Computed values

crystal  space group  method  remark  result
PtNiGe2  Pmn2_1, #31  CHGNet 0.3.0 (machine-learned potential)  doubtful: it relaxed to a cell whose proportions differ from the given one's by over 8%  unit cell volume (8 atoms) 128.0 Å³
Ba4PoS3  C2/m  r2SCANh  -  unit cell volume 579.0 Å³; number of formula units Z 2